DFT results

Calculations on Sr2Ti2Sb2OF2 [I4/mmm] with r²SCAN yield an energy given off on taking up solid Al of 0.34 eV per Al atom and a mass that the first step takes up as Al of 19.0 %.

Calculations on Ta3AlC2 MAX phase with r²SCAN yield an energy given off on taking up solid Al of 0.16 eV per Al atom and a mass that the first step takes up as Al of 3.6 %.